{"formula": "rhombohedral HgCdO₂", "sg": "#166", "case": "Hg on the Cd site", "xc": "r2SCAN with HSE06 band edges", "transition level above valence band (+1/0) [eV]": 0.34, "transition level below conduction band (+1/0) [eV]": 1.58}
{"formula": "hexagonal CaGa₂P₂", "sg": "#194", "case": "substitutional Ge impurity at the P site", "xc": "r2SCAN with HSE06 band edges", "transition level above valence band (0/-1) [eV]": 0.01, "transition level below conduction band (0/-1) [eV]": 0.75}
{"formula": "orthorhombic Sr₃AlSb₃", "sg": "#64", "case": "Sr self-interstitial", "xc": "HSE06", "remark": "further charges may be stable", "transition level above valence band (+2/+1) [eV]": 0.92, "transition level below conduction band (+2/+1) [eV]": 0.10, "transition level above valence band (+1/0) [eV]": 1.00, "transition level below conduction band (+1/0) [eV]": 0.03}
{"formula": "C10H8Dy2N4O14S", "sg": "C2/c", "case": "O vacancy, site 8f at 0.24 0.4 0.68", "xc": "HSE06", "remark": "further charges may be stable; 4f levels left out", "transition level above valence band (+2/0) [eV]": 1.86, "transition level below conduction band (+2/0) [eV]": 2.65}
{"formula": "Sc₂O₃ glass", "case": "O self-interstitial, site-to-site average", "xc": "HSE06", "remark": "this method failed its lab check; a learned potential made the glass", "transition level above valence band (+1/0) [eV]": 0.89, "transition level below conduction band (+1/0) [eV]": 4.60, "transition level above valence band (0/-1) [eV]": 2.37, "transition level below conduction band (0/-1) [eV]": 3.11, "transition level above valence band (-1/-2) [eV]": 1.42, "transition level below conduction band (-1/-2) [eV]": 4.06}
{"formula": "rhombohedral TeO₃", "sg": "#167", "case": "O self-interstitial", "xc": "HSE06", "transition level above valence band (+1/0) [eV]": 2.53, "transition level below conduction band (+1/0) [eV]": 0.40}
{"formula": "Cd4BeSe5", "sg": "I-4", "case": "Li on Be's site", "xc": "r2SCAN+rVV10 with HSE06 band edges", "transition level above valence band (0/-1) [eV]": 0.09, "transition level below conduction band (0/-1) [eV]": 1.88}
{"formula": "Ba2ScO3F", "sg": "I4mm", "case": "Ba vacancy, site 2a at 0 0 0", "xc": "r2SCAN with HSE06 band edges", "transition level above valence band (-1/-2) [eV]": 0.95, "transition level below conduction band (-1/-2) [eV]": 4.09}
{"formula": "rosiaite-type CaSb₂O₆", "case": "vacant O site", "xc": "r2SCAN with HSE06 band edges", "transition level above valence band (+2/+1) [eV]": 2.33, "transition level below conduction band (+2/+1) [eV]": 2.45, "transition level above valence band (+1/0) [eV]": 2.51, "transition level below conduction band (+1/0) [eV]": 2.27, "transition level above valence band (0/-1) [eV]": 4.48, "transition level below conduction band (0/-1) [eV]": 0.30}
{"formula": "monoclinic Zn₂Sn₂As₃N", "sg": "#5", "case": "substitutional Sb impurity at the Sn site", "xc": "HSE06", "transition level above valence band (+1/0) [eV]": 0.28, "transition level below conduction band (+1/0) [eV]": 0.00}
{"formula": "rock-salt MgO", "case": "substitutional Cu impurity at the Mg site", "xc": "HSE06", "transition level above valence band (+1/0) [eV]": 1.33, "transition level below conduction band (+1/0) [eV]": 5.21, "transition level above valence band (0/-1) [eV]": 3.80, "transition level below conduction band (0/-1) [eV]": 2.74}
{"formula": "monoclinic SrHg₂O₂Cl₂", "sg": "#14", "case": "substitutional Li impurity at the Sr site", "xc": "r2SCAN with HSE06 band edges", "remark": "further charges may be stable", "transition level above valence band (0/-1) [eV]": 1.02, "transition level below conduction band (0/-1) [eV]": 2.06}
{"formula": "SrLaAuSe2S", "sg": "Cmcm", "case": "S vacancy", "xc": "r2SCAN+rVV10 with HSE06 band edges", "remark": "further charges may be stable", "transition level above valence band (+2/0) [eV]": 0.40, "transition level below conduction band (+2/0) [eV]": 1.69, "transition level above valence band (0/-2) [eV]": 1.81, "transition level below conduction band (0/-2) [eV]": 0.28}
{"formula": "C-type Y₂O₃", "case": "substitutional S impurity at the O site", "xc": "DD-RSH-CAM", "transition level above valence band (+4/+2) [eV]": 2.16, "transition level below conduction band (+4/+2) [eV]": 4.89, "transition level above valence band (+2/0) [eV]": 2.78, "transition level below conduction band (+2/0) [eV]": 4.27}
{"formula": "CdZn4Te4S", "sg": "Imm2", "case": "interstitial H", "xc": "HSE06", "transition level above valence band (+1/-1) [eV]": 1.22, "transition level below conduction band (+1/-1) [eV]": 0.79}
{"formula": "orthorhombic Cu₂GeS₃", "sg": "#44", "case": "substitutional Al impurity at the Ge site", "xc": "r2SCAN with HSE06 band edges", "transition level above valence band (0/-1) [eV]": 0.04, "transition level below conduction band (0/-1) [eV]": 0.61}
{"formula": "monoclinic Cu₂ZnSiSe₂S₂", "sg": "#5", "case": "H in an interstitial position", "xc": "HSE06", "transition level above valence band (+1/-1) [eV]": 0.94, "transition level below conduction band (+1/-1) [eV]": 1.12}
{"formula": "orthorhombic Ba₂Ge₂Te₅", "sg": "#33", "case": "vacant Te site, on the 4a site, fractional coordinates 0.08, 0.7, 0.55", "xc": "HSE06", "remark": "further charges may be stable; From another starting structure this defect rearranged the whole cell, so a lower form exists, its energies are upper limits, and its levels may be wrong", "transition level above valence band (+2/0) [eV]": 0.50, "transition level below conduction band (+2/0) [eV]": 0.84}
{"formula": "corundum (Al₂O₃)", "case": "substitutional Cr impurity at the Al site", "xc": "DD-RSH-CAM", "remark": "further charges may be stable", "transition level above valence band (-1/-2) [eV]": 9.64}
{"formula": "zircon (ZrSiO₄)", "case": "F–P complex (F_O–P_Si)", "xc": "r2SCAN", "remark": "some electrons of F_O–P_Si(-4) may be the host's own", "transition level above valence band (0/-4) [eV]": 5.13}
{"formula": "polar orthorhombic HfO₂", "sg": "#29", "case": "substitutional Ta impurity at the Hf site", "xc": "r2SCAN", "remark": "some electrons of Ta_Hf(-4) may be the host's own; some electrons of Ta_Hf(-5) may be the host's own; Ta_Hf(-5) may not be converged", "transition level above valence band (-4/-5) [eV]": 4.88}
{"formula": "half-Heusler YPdSb", "case": "substitutional Sn impurity at the Sb site", "xc": "HSE06", "transition level above valence band (0/-1) [eV]": 0.01, "transition level below conduction band (0/-1) [eV]": 0.42}
{"formula": "cubic Zn₄Te₃Se", "sg": "#215", "case": "vacant Se site", "xc": "r2SCAN+rVV10 with HSE06 band edges", "transition level above valence band (+2/0) [eV]": 0.97, "transition level below conduction band (+2/0) [eV]": 1.12}
{"formula": "chalcopyrite MgSnAs₂", "case": "substitutional Sb impurity at the Sn site", "xc": "DD-RSH-CAM", "transition level above valence band (+1/0) [eV]": 1.40, "transition level below conduction band (+1/0) [eV]": 0.06}
{"formula": "In3AsSe6", "sg": "P-1", "case": "interstitial H", "xc": "DD-RSH-CAM", "transition level above valence band (+1/-1) [eV]": 1.37, "transition level below conduction band (+1/-1) [eV]": 0.22}
{"formula": "rhombohedral In₆TeO₁₂", "sg": "#148", "case": "O self-interstitial", "xc": "r2SCAN with HSE06 band edges", "transition level above valence band (+2/+1) [eV]": 0.75, "transition level below conduction band (+2/+1) [eV]": 2.12, "transition level above valence band (+1/0) [eV]": 1.22, "transition level below conduction band (+1/0) [eV]": 1.65, "transition level above valence band (0/-2) [eV]": 2.66}
{"formula": "HgBeTe2", "sg": "I-42d", "case": "Te on Hg's site", "xc": "HSE06", "transition level above valence band (+2/+1) [eV]": 0.08, "transition level below conduction band (+2/+1) [eV]": 1.82, "transition level above valence band (+1/0) [eV]": 0.36, "transition level below conduction band (+1/0) [eV]": 1.55, "transition level above valence band (0/-1) [eV]": 1.43, "transition level below conduction band (0/-1) [eV]": 0.47}
{"formula": "Ga₂O₃ glass", "case": "Ti in an interstitial position, site-to-site average", "xc": "r2SCAN", "remark": "the same calculation in HSE06 failed its lab check; a learned potential made the glass", "transition level above valence band (+3/+2) [eV]": 2.34, "transition level above valence band (+2/+1) [eV]": 2.72, "transition level above valence band (+3/+1) [eV]": 2.51}
{"formula": "NbO(AsO4)", "sg": "P4/n", "case": "interstitial As", "xc": "r2SCAN with HSE06 band edges", "remark": "further charges may be stable", "transition level above valence band (+5/+3) [eV]": 2.39, "transition level below conduction band (+5/+3) [eV]": 2.44, "transition level above valence band (+3/+1) [eV]": 3.52, "transition level below conduction band (+3/+1) [eV]": 1.32}
{"formula": "monoclinic Sb₄(P₂Se₆)₃", "sg": "#14", "case": "substitutional F impurity at the Se site, Wyckoff position 4e at (0.16, 0.65, 0.11)", "xc": "r2SCAN+rVV10 with HSE06 band edges", "transition level above valence band (+1/-1) [eV]": 1.23, "transition level below conduction band (+1/-1) [eV]": 0.84}
{"formula": "4H-SiC", "sg": "#186", "case": "Be–F complex (Be_Si–F_C)", "xc": "HSE06", "transition level above valence band (+1/-1) [eV]": 1.99, "transition level below conduction band (+1/-1) [eV]": 1.15}
{"formula": "Pt2SnS6", "sg": "C2/m", "case": "Pt vacancy", "xc": "r2SCAN+rVV10 with HSE06 band edges", "transition level above valence band (-1/-2) [eV]": 1.42, "transition level below conduction band (-1/-2) [eV]": 0.51}